Computed values

1. NbAl5 in R-3c, No. 167: LDA density of states within about 0.4 eV of the Fermi level 0.315 states/eV per atom